Ba₈PtP₂ (space group C2/m) by r²SCAN → unit cell volume 1038 Å³, number of atoms in the cell 22
Lu2AlGaN4 (space group C2/m) by GGA-PBEsol → conventional cell volume 175.7 Å³, number of atoms in the cell 16
HfSnO₄ (space group P4/mmm) by DFT-LDA → cell volume V (6 atoms) 64.22 Å³
orthorhombic Ba₂SiO₄ (space group Pnma) by GGA-PBEsol → volume of the conventional unit cell 437.3 Å³, number of formula units Z 4, volume per atom 15.62 Å³
GdZnSbO (space group P4/nmm) by r²SCAN → unit-cell volume 159.0 Å³, number of atoms in the cell 8, volume per atom 19.87 Å³
Dy₂FeAsO₇ (space group Imma) by r²SCAN+U → unit cell volume (44 atoms) 500.3 Å³
Pd₆CuIn₃ (space group P2₁/m) by r²SCAN → volume of the unit cell (Z = 2) 320.4 Å³
NbCo₆Mo (space group P4/mmm) by GGA-PBEsol → unit cell volume 92.14 Å³, number of atoms in the cell 8
BaFeO3 (space group Cmcm) by r²SCAN+U → unit-cell volume (Z = 4) 311.4 Å³
La2YMn4Sn4 (space group Immm) by HISS (remark: not the ground state) → unit cell volume (22 atoms) 552.2 Å³
RbKP₆ (space group P4/mcc) by r²SCAN → cell volume V 518.6 Å³, number of formula units Z 2, volume per atom 32.41 Å³
V₃Ru (space group Fm3̄m) by PET-OMAD-S (machine-learned potential) → unit cell volume (16 atoms) 206.0 Å³
Mg₂YAsO₆ (space group R3) by DFT-LDA → volume of the conventional unit cell (hexagonal axes) 318.4 Å³, number of atoms in the cell 30, volume per atom 10.62 Å³
AgTlSe (space group Pnma) by GGA-PBE → cell volume (12 atoms) 304.7 Å³, volume per atom 25.39 Å³
BaSrCd₂ (space group Fm3̄m) by GGA-PBE → unit cell volume 580.9 Å³, number of formula units Z 4, volume per atom 36.31 Å³
CuSiO₃ (space group R3c) by mBEEF → unit cell volume (hexagonal axes) 252.0 Å³, number of formula units Z 6
Pb₃MgSeS₃ (space group I4̄3m) by r²SCAN+rVV10 → conventional cell volume (64 atoms) 1590 Å³, volume per atom 24.84 Å³
tetragonal perovskite NaTaO₃ by r²SCAN → conventional cell volume (Z = 2) 118.6 Å³
NaCuS (space group P4/nmm) by HSE → unit-cell volume 101.4 Å³, number of atoms in the cell 6
Na₄Bi₃SbSe₈ (space group R3̄m) by GGA-PBE → unit cell volume (hexagonal axes, 48 atoms) 1304 Å³
RbLi₂Sb (space group R3m) by r²SCAN → unit cell volume (hexagonal axes, Z = 3) 390.5 Å³
C14 ScFe2 (space group P63/mmc) by HSE06+D3 → cell volume (Z = 4) 178.6 Å³
B₆Sb₅P (space group P31m) by GGA-PBEsol → volume of the conventional unit cell (12 atoms) 198.7 Å³, volume per atom 16.55 Å³
FeCoSi₄ (space group C2/m) by GGA-PBEsol → volume of the unit cell (Z = 4) 302.5 Å³
AgRhP₂Se₆ (space group C2/c) by r²SCAN+rVV10 → volume of the unit cell 948.0 Å³, number of formula units Z 4
Na₃Sr₃AsSb₂ (space group P6̄2m) by PET-OMat-S (machine-learned potential) → unit-cell volume 278.6 Å³, number of formula units Z 1
NaZrO(AsO4) (space group C2/c) by r²SCAN+rVV10 → cell volume (32 atoms) 427.2 Å³, volume per atom 13.35 Å³
Ti₂YS (space group R3m) by GGA-PBEsol → cell volume V (hexagonal axes) 236.0 Å³, number of atoms in the cell 12, volume per atom 19.67 Å³
Cd₂Zn₂Se₃Te (space group C2) by r²SCAN → cell volume V 432.4 Å³, number of formula units Z 2
Heusler Ni₂MnGe (space group Fm3̄m) by r²SCAN+rVV10 → volume of the unit cell 189.8 Å³, number of atoms in the cell 16
AlBNP (space group Pmm2) by PET-MAD-S 1.6 (machine-learned potential) (remark: doubtful: it relaxed to a cell whose proportions differ from the given one's by over 8%) → unit cell volume 45.25 Å³, number of formula units Z 1, volume per atom 11.31 Å³
CdZn₃Se₄ (space group I4̄2m) by GGA-PBEsol → cell volume V 379.9 Å³, number of atoms in the cell 16